Calculated properties

Ca2CoTaO6 [P2_1/m, no. 11] | r2SCAN+U and HSE06 | high-frequency dielectric constant 4.96 | ionic dielectric constant 48.4 | refr. index 2.23 | optical birefringence 0.256 | sub-bandgap reflectance 0.145 | electronic polarisability 15.8 Å³ per formula unit
TlCuF3 [I4/mcm], (100) surface, 11.9 Å film | DFT-PBEsol | WF 6.30 eV
BaPt [P63/mmc], (20-21) surface | r2SCAN+rVV10 | specific surface energy 0.88 J/m²
VOs [Pm-3m, no. 221] | DFT (r2SCAN) | bulk elastic modulus 296 GPa
Ir3Co [Pm-3m], on the lattice of Ir3Rh | rSCAN | net magnetic moment μ 0.75 μB/atom
ZrAuAl2 [P4/mmm], Pd substituting for Au, 1 in 8 | r2SCAN+SOC | mean density of states in a window of roughly ±0.4 eV centred on EF 0.381 states/eV per atom
TiTaMo2O6 [R3, no. 146] | DFT (r2SCAN) | atomic volume 10.8 A^3/atom
RbScS2 [P6_3/mmc, no. 194] | LMBJ | hole conductivity effective mass (directional harmonic mean) 0.772 m_e
half-Heusler LiAlSi, (311) slab, terminated by a half-occupied layer of Si, with Li beneath, from the bulk band edges | DFT (r2SCAN) | E_vac − E_VBM 3.82 eV
NiGa5 [I4/mcm, no. 140] | DFT (r2SCAN) | phonon cutoff frequency 279 1/cm | average phonon frequency ⟨ω⟩ 138 1/cm | Debye temperature θD from the average phonon frequency 266 K | widest phononic band gap 12 1/cm | zero-point energy (ZPE) 25.8 meV/atom | isochoric specific heat capacity (298 K) 0.352 J/(g K)
Ti2VO4 [Fdd2, no. 43] | r2SCAN+U | bandgap pressure coefficient αP 0.9 meV/GPa | computed volumetric deformation potential of the energy gap -0.15 eV | computed direct-gap volume deformation potential aV 2.41 eV | volume dependence of the magnetic moment, ∂ln m/∂ln V 0.56 | incompressibility K 171 GPa
Hg4TeSe2S [I-42m, no. 121] | r2SCAN+rVV10 | 5d-projected electron count per Hg site in the occupied bands 10 | barycentre of the filled part of the Hg 5d band referenced to the Fermi energy -6.78 eV | 5s-projected electron count per Te site in the occupied bands 1.9 | barycentre of the filled part of the Te 5s band referenced to the Fermi energy -11.20 eV | 5p-projected electron count per Te site in the occupied bands 4.8 | barycentre of the filled part of the Te 5p band referenced to the Fermi energy -2.27 eV
YZr2Co3 [P4/mmm, no. 123] | DFT (r2SCAN) | volume dependence of the magnetic moment, ∂ln m/∂ln V 1.46 | incompressibility K 114 GPa
Hf3TiN2 [Amm2, no. 38], +1% isotropic strain within the (001) plane | rSCAN | mean density of states in a window of roughly ±0.2 eV centred on EF 0.429 states/eV per atom
NbTcS4 [Pm, no. 6] | hybrid DFT (HSE06) | computed electronic band gap 0.94 eV
ZrIrZn [Cmcm, no. 63] | DFT (LDA) | density ρ 12.04 g/cm³ | energy above the convex hull of competing phases 112 meV/atom | total DOS at the Fermi energy 0.31 per eV per atom
K3Zn2F7 [I4/mmm, no. 139], +2.4% isotropic strain within the (100) plane | LDA+U | computed electronic band gap 4.69 eV
AgTaTeO6 [P-31c, no. 163] | DFT (r2SCAN) | phonon cutoff frequency 738 1/cm | average phonon frequency ⟨ω⟩ 359 1/cm | Debye temperature θD from the average phonon frequency 688 K | widest phononic band gap 80 1/cm | zero-point energy (ZPE) 66.7 meV/atom | isochoric specific heat capacity (298 K) 0.330 J/(g K)
CaTa4O11 [P6322], electrons | r2SCAN+SOC | absolute Seebeck coefficient S(T = 600 K) at doping level N = 1e+18 cm⁻³ -733 μV K⁻¹ | absolute Seebeck coefficient S(T = 600 K) at doping level N = 1e+19 cm⁻³ -535 μV K⁻¹ | absolute Seebeck coefficient S(T = 600 K) at doping level N = 1e+20 cm⁻³ -338 μV K⁻¹ | absolute Seebeck coefficient S(T = 600 K) at doping level N = 1e+21 cm⁻³ -155 μV K⁻¹
CaPt3O6 [Cmmm, no. 65], Ca-site vacancy, in the growth environment that most promotes this defect | r2SCAN with HSE06 band edges (remark: further charges may be stable) | defect formation energy at mid-gap 1.53 eV
VRuRhIr [Pmmm, no. 47] | DFT (r2SCAN) | mean V Bader volume 8.8 Å3 | mean Ru Bader volume 14.3 Å3 | mean Rh Bader volume 14.4 Å3 | mean Ir Bader volume 16.7 Å3
BaCu2ZrS4 [I222, no. 23] | hybrid DFT (HSE06) | computed smallest valence-to-conduction band separation at the same k-point 2.33 eV | computed band gap with SOC 2.11 eV
CaLa2Co2 [Cmmm, no. 65] | DFT (r2SCAN) | net magnetic moment μ 0.00 μB/atom
TaNb2VN4 [P3m1] | DFT-PBEsol | minimum optical phonon frequency ω_min at the Γ point (imaginary modes negative) 122.1 1/cm